When YPO4 (space group P21/c) (at 300 K) is calculated with r2SCAN meta-GGA, the frequency at 50% cumulative lattice thermal conductivity is 77 cm^-1 and the frequency at 90% cumulative lattice thermal conductivity is 235 cm^-1.
We ran r²SCAN+U on Ni3Mo2O8(TeO3) (space group C2/m) (at T = 600 K) and found that its frequency at 50% cumulative lattice thermal conductivity is 57 cm^-1 and its frequency at 90% cumulative lattice thermal conductivity is 133 cm^-1.